r2SCAN+rVV10 run on SiAs (#166) finished: distance to the next valence band = 1.19 eV
r2SCAN+rVV10 and r2SCAN run on Mg₂CdTe₃ (magnesium cadmium telluride) (#9) finished: strongest Raman line = 50 cm-1, strongest Raman line percent of area = 26, strongest Raman line efficiency = 110 ×10⁻⁹ per cm per sr, total Raman efficiency = 420 ×10⁻⁹ per cm per sr, mean electronic permittivity = 5.64